Calculated properties

We ran r2SCAN+U on cubic RbNiF3 [No. 221] and found that its E(VB) − E(VB−1) in the spin channel of the valence-band maximum is 0.00 eV.

We ran r2SCAN+rVV10 on CsNpTeSe [No. 160] and found that its E(VB) − E(VB−1) in the spin channel of the valence-band maximum is 0.11 eV.

When Ba2MnGaS5 [No. 36] is calculated with r2SCAN+rVV10, the E(VB) − E(VB−1) in the spin channel of the valence-band maximum is 0.62 eV.

When K3Bi3PuS8 [No. 166] is calculated with r2SCAN+rVV10, the E(VB) − E(VB−1) in the spin channel of the valence-band maximum is 0.00 eV.

We ran r2SCAN+U on Ba3SrFe2O9 [P-3m1] and found that its E(VB) − E(VB−1) in the spin channel of the valence-band maximum is 0.00 eV.

When K2SrUCl8 [P2/m] is calculated with r2SCAN+U, the E(VB) − E(VB−1) in the spin channel of the valence-band maximum is 0.05 eV and the energy distance to the opposite-spin VBM is 0.45 eV.

We ran r2SCAN+rVV10 on Tl3PaBr7 [No. 8] and found that its E(VB) − E(VB−1) in the spin channel of the valence-band maximum is 1.52 eV and its energy distance to the opposite-spin VBM is 1.56 eV.

We ran r2SCAN+U on NaLi2CeI6 [No. 146] and found that its E(VB) − E(VB−1) in the spin channel of the valence-band maximum is 0.46 eV and its energy distance to the opposite-spin VBM is 0.44 eV.

We ran r2SCAN+U on Ba2Cu2VF12 [No. 2] and found that its E(VB) − E(VB−1) in the spin channel of the valence-band maximum is 0.01 eV.

We ran r2SCAN+U+rVV10 on Rb4MnBr7 [No. 12] and found that its E(VB) − E(VB−1) in the spin channel of the valence-band maximum is 0.00 eV.

When CuMnAu2O6 [No. 15] is calculated with r2SCAN+U, the E(VB) − E(VB−1) in the spin channel of the valence-band maximum is 0.00 eV.

We ran r2SCAN+U on Ra2MnThO6 [No. 225] and found that its E(VB) − E(VB−1) in the spin channel of the valence-band maximum is 0.00 eV.